DFT results

## PtTi6Sb (space group No. 200)
r2SCAN results
modulus of elasticity in shear: 73.1 GPa
E: 187 GPa
Poisson's ratio (μ): 0.28
density ρ: 7.52 g/cm^3
bulk modulus (K): 142 GPa
universal anisotropy index A^U: 0.06